First-principles data

Stillinger-Weber (force field) gives Hg3Zn2STe4 in Cm a Hill shear modulus of 17.13 GPa, an aggregate Young's modulus Y (VRH) of 46.14 GPa, a ν$_{H}$ of 0.347, a polycrystalline longitudinal sound velocity of 3.197 km/s, a transverse wave speed c$_{T}$ in a polycrystalline solid of 1.546 km/s and a Θ$_{D}$ (elastic) of 167.3 K.
DFT-r2SCAN predicts that orthorhombic EuCuSn$_{2}$ in #63 has a europium 5d density of states at the Fermi energy per eV per europium atom of 0.38, a europium 4f density of states at the Fermi energy per eV per europium atom of 0.61, a copper 3d density of states at the Fermi energy per eV per copper atom of 0.10, a tin 5s density of states at the Fermi energy per eV per tin atom of 0.045 and a tin 5p density of states at the Fermi energy per eV per tin atom of 0.29.